Calculated properties

r2SCAN + SOC predicts that Fe3NiAs8 (P2/m) has an orbital moments (spins along b, Ni) of 0.005 μB. r2SCAN + SOC predicts that CoCrS2 (P-4m2) has an orbital moments (spins along a, Co) of 0.071 μB.